Calculated properties

At the Boltzmann equation in r2SCAN+rVV10, with Be's mass set to 65.4 level, monoclinic MgBe₂Te₃ (Cc, monoclinic) (temperature: 300, mass of: Be, mass: 65.4) shows a Tr(κ_ph)/3 at T = 300 K from the phonon Boltzmann equation at the r2SCAN level, with one atomic species assigned a different mass of 10.17 W/m-K, a r2SCAN Boltzmann-transport lattice thermal conductivity κ_l along the best-conducting direction at 300 K after mass substitution on one element of 10.80 W/m-K, a r2SCAN BTE phonon thermal conductivity κ_ph in the direction of poorest heat conduction at 300 K, with one element assigned a different mass of 9.77 W/m-K, a r2SCAN-BTE phonon thermal conductivity anisotropy factor (highest/lowest direction) at 300 K after changing the atomic mass of one element of 1.11, a direction-averaged κ_L at 300 K without isotope scattering (r2SCAN phonon BTE, modified atomic mass for one element) of 10.47 W/m-K and a mean relative phonon linewidth at 300 K (BTE, r2SCAN, one element's mass changed) of 0.59 %.